Simulation summary

r²SCAN+U run on trigonal BaScCr2O8 (P-3m1) finished: ρλ along the worst axis = 330 ×10⁻¹⁶ Ω m², charge-current spin polarization Pj = 100 %
r²SCAN with HSE06 band edges run on cubic Li2MgSi (P-43m), point defect Li_i, in the growth that favours it most finished: defect formation enthalpy with the Fermi energy at midgap = 1.83 eV
OFR2 run on covellite CuS (P6_3/mmc) finished: a-axis lattice constant = 3.755 Å, c-axis lattice parameter = 16.263 Å; vs experimental value: a = 3.794, c = 16.341 Å (covellite, single crystal, single-crystal XRD)
r²SCAN with HSE06 band edges run on cubic Ba2PtZrO6 (Fm-3m), point defect Pt_Ba finished: ZPL position for electron capture by a center of charge +1 = 2.46 eV, Franck–Condon relaxation energy on electron trapping by the +1 charge state = 1.64 eV, vertical emission energy for radiative electron capture by the +1 state = 0.82 eV, emission linewidth at 300 K for electron capture by the +1 charge state = 0.74 eV
r2SCAN run on Ga0.625Mo0.375P (F-43m), randomly substituted solid solution (remark: The cell didn't keep the structure that is given, since its atoms lie 0.36 Å (rms) from their sites, so its values are those of a distorted form) finished: volume = 19.8 Å^3/atom
r2SCAN run on tetragonal TbCo2B2 (I4/mmm) finished: slope of ω(P) for the highest-energy phonon = 3.6 cm-1/GPa, mode Grüneisen parameter of the highest-frequency phonon = 0.90, lowest Grüneisen parameter among modes from 50 cm-1 upward = -0.13, bulk modulus B = 151 GPa
r²SCAN+U shifted to the HSE06 gap run on Fe3(PO4)2(OH)2 (P21/c) finished: b-axis refractive index at 589 nm = 1.49, refractive index along the a axis at 589 nm = 1.56, refractive index at 589 nm normal to the ab plane = 1.92; vs experimental value: refractive index 1.81 (barbosalite, at 589 nm, mean index, natural mineral, minor Mn)
HSE06 run on orthorhombic La3YbO4Se3 (Amm2) finished: largest absolute integrated magnetization in any Yb atomic sphere = 0.98 Bohr magnetons
r²SCAN with spin–orbit coupling run on orthorhombic Li2O2 (Pnma), electron transport finished: Seebeck coefficient S at T = 900 K and doping concentration 1e+18 cm⁻³ = -841 uV/K, Seebeck coefficient S at T = 900 K and doping concentration 1e+19 cm⁻³ = -643 uV/K, Seebeck coefficient S at T = 900 K and doping concentration 1e+20 cm⁻³ = -444 uV/K, Seebeck coefficient S at T = 900 K and doping concentration 1e+21 cm⁻³ = -246 uV/K
WC run on Mn2As (P4/nmm) finished: net magnetic moment μ = 1.97 Bohr magnetons per atom
r2SCAN run on hexagonal NdAuSn (P6_3/mmc) finished: density of electronic states at εF = 0.34 per eV per atom
r²SCAN+rVV10 with HSE06 band edges run on 3R-MoTe2 (R3m), Fe on Mo's site finished: no-phonon line energy for hole trapping by the defect in charge state -1 = 0.65 eV, lattice reorganization energy λ (h⁺ capture, initial q = -1) = 0.06 eV, photoluminescence peak energy for radiative recombination of a valence-band hole with the defect in charge state -1 = 0.60 eV, emission FWHM at 300 K for hole capture in charge state -1 = 0.13 eV